DFT results

- Y4Ru3Pt (space group Pmmm): r2SCAN meta-GGA CIELAB lightness L* 74, a* coordinate in CIELAB color space 3, b* (CIELAB color) 9, chroma C* 10
- CuZrGeP (space group P4/nmm): r2SCAN meta-GGA CIELAB lightness L* 75, a* coordinate in CIELAB color space -1, b* (CIELAB color) 2, chroma C* 2
- AgPt6Rh (space group P4/mmm): r2SCAN meta-GGA CIELAB lightness L* 89, a* coordinate in CIELAB color space 0.00, b* (CIELAB color) 3, chroma C* 3
- Au4Ba2GeSb3 (space group P-4m2): r²SCAN+rVV10 CIELAB lightness L* 75, a* coordinate in CIELAB color space -3, b* (CIELAB color) 0.00, chroma C* 3
- Ga4Mg (space group I4/mmm): r2SCAN meta-GGA CIELAB lightness L* 89, a* coordinate in CIELAB color space -3, b* (CIELAB color) -1, chroma C* 3
- AgZn4 (space group Immm): r2SCAN meta-GGA CIELAB lightness L* 92, a* coordinate in CIELAB color space 0.00, b* (CIELAB color) 3, chroma C* 3
- Sn2IrLa (space group Cmcm): r2SCAN meta-GGA CIELAB lightness L* 75, a* coordinate in CIELAB color space 1, b* (CIELAB color) 3, chroma C* 3
- Pd2Hf2Ge (space group P4/mbm): r2SCAN meta-GGA CIELAB lightness L* 80, a* coordinate in CIELAB color space 2, b* (CIELAB color) 3, chroma C* 3
- PtIr3Mg2Si4 (space group P-4m2): r2SCAN meta-GGA CIELAB lightness L* 79, a* coordinate in CIELAB color space 2, b* (CIELAB color) -3, chroma C* 3
- Al6Ga2Hf (space group C2/m): r2SCAN meta-GGA CIELAB lightness L* 89, a* coordinate in CIELAB color space 0.00, b* (CIELAB color) -1, chroma C* 1
- LaRh2IrAl4 (space group R-3m): r2SCAN meta-GGA CIELAB lightness L* 74, a* coordinate in CIELAB color space -4, b* (CIELAB color) -1, chroma C* 4
- Ti3TcZn2 (space group P4/mmm): r2SCAN meta-GGA CIELAB lightness L* 78, a* coordinate in CIELAB color space -2, b* (CIELAB color) 1, chroma C* 2
- YPdCuSn2 (space group I-4m2): r2SCAN meta-GGA CIELAB lightness L* 73, a* coordinate in CIELAB color space 2, b* (CIELAB color) 3, chroma C* 3
- GaAuY4O (space group Cmcm): r2SCAN meta-GGA CIELAB lightness L* 77, a* coordinate in CIELAB color space 1, b* (CIELAB color) 4, chroma C* 4
- hollandite-type Cr4RbO8: r²SCAN+U CIELAB lightness L* 39, a* coordinate in CIELAB color space -4, b* (CIELAB color) -9, chroma C* 10
- Ca3Au4Ga7 (space group C2/m): r2SCAN meta-GGA CIELAB lightness L* 87, a* coordinate in CIELAB color space -1, b* (CIELAB color) 4, chroma C* 4
- HfCuAl (space group Imm2): r2SCAN meta-GGA CIELAB lightness L* 74, a* coordinate in CIELAB color space 2, b* (CIELAB color) 5, chroma C* 5
- CuPdBa2P2 (space group P-6m2): r2SCAN meta-GGA CIELAB lightness L* 65, a* coordinate in CIELAB color space -4, b* (CIELAB color) 3, chroma C* 5
- ordered W0.75Mo0.25 (space group Fm-3m): r2SCAN meta-GGA CIELAB lightness L* 79, a* coordinate in CIELAB color space 0.00, b* (CIELAB color) 2, chroma C* 2
- ordered Mg0.6Zn0.4 (space group P42/mnm): r2SCAN meta-GGA CIELAB lightness L* 93, a* coordinate in CIELAB color space -1, b* (CIELAB color) 0.00, chroma C* 1
- Ga4PdIr3Sr2 (space group P-4m2): r2SCAN meta-GGA CIELAB lightness L* 81, a* coordinate in CIELAB color space 1, b* (CIELAB color) 3, chroma C* 3
- Bi2In6Rh (space group P-62m): r²SCAN+rVV10 CIELAB lightness L* 88, a* coordinate in CIELAB color space -3, b* (CIELAB color) 4, chroma C* 5
- NiCoZrMg (space group F-43m): r2SCAN meta-GGA CIELAB lightness L* 77, a* coordinate in CIELAB color space 2, b* (CIELAB color) 5, chroma C* 6
- PdRuMg4La2 (space group Amm2): r2SCAN meta-GGA CIELAB lightness L* 80, a* coordinate in CIELAB color space 1, b* (CIELAB color) 2, chroma C* 2
- Au3Pd3Zr (space group P63/m): r2SCAN meta-GGA CIELAB lightness L* 80, a* coordinate in CIELAB color space 1, b* (CIELAB color) 5, chroma C* 5
- InCo2Y3 (space group P4/mmm): r2SCAN meta-GGA CIELAB lightness L* 75, a* coordinate in CIELAB color space 1, b* (CIELAB color) -1, chroma C* 2
- Zn6IrRhBa2 (space group R-3m): r2SCAN meta-GGA CIELAB lightness L* 70, a* coordinate in CIELAB color space -10, b* (CIELAB color) 5, chroma C* 11
- RhMo5V6 (space group Immm): r2SCAN meta-GGA CIELAB lightness L* 82, a* coordinate in CIELAB color space 2, b* (CIELAB color) 3, chroma C* 3
- PtSmGe (space group Pnma): r2SCAN meta-GGA CIELAB lightness L* 71, a* coordinate in CIELAB color space 3, b* (CIELAB color) 4, chroma C* 5
- Pt5Pd5Ca2 (space group Pmmm): r2SCAN meta-GGA CIELAB lightness L* 84, a* coordinate in CIELAB color space 1, b* (CIELAB color) 2, chroma C* 3
- Sr2PdZn (space group R3m): r²SCAN+rVV10 CIELAB lightness L* 82, a* coordinate in CIELAB color space -2, b* (CIELAB color) 11, chroma C* 11
- Rh2FeSn (space group I4/mmm): r2SCAN meta-GGA CIELAB lightness L* 80, a* coordinate in CIELAB color space -3, b* (CIELAB color) -1, chroma C* 3